Simulation summary

## As4 Ba1 Be4 Cs1 (P4/mmm, no. 123)
GGA-PBE results
conventional cell volume (Z = 1): 210.5 Å³
volume per atom: 21.05 Å³